With PET-OMat-S (machine-learned potential), we obtain for tetragonal Ga4PAs2Sb (P-4m2) a unit cell volume (8 atoms) of 196.1 Å³.
With DFT (PBE), we obtain for NbCrP (Pnma) a volume of the conventional unit cell of 163.4 Å³ and a number of formula units Z of 4.
With r2SCAN meta-GGA, we obtain for orthorhombic Zr3As2O3 (Cmcm) a unit cell volume of 593.5 Å³ and a number of atoms in the cell of 32.
Calculations on tetragonal Pd5Ag2Sb (I4/mmm) with r2SCAN meta-GGA yield a unit cell volume (16 atoms) of 257.6 Å³.
Calculations on triclinic MgS5Br4 (P1) with r²SCAN+rVV10 yield a volume of the unit cell of 573.6 Å³, a number of formula units Z of 2 and a volume per atom of 28.68 Å³.
Calculations on MgS2 (R-3m) with PET-OMAD-S (machine-learned potential) yield a unit cell volume (hexagonal axes) of 181.6 Å³, a number of atoms in the cell of 9 and a volume per atom of 20.18 Å³.
With PBE+D3, we obtain for Ga3As2Sb (I-4m2) a cell volume V of 305.4 Å³ and a number of formula units Z of 2.
With PBE+D3(BJ), we obtain for Ti2S3Se (P3m1) a unit-cell volume of 114.0 Å³, a number of formula units Z of 1 and a volume per atom of 19.00 Å³.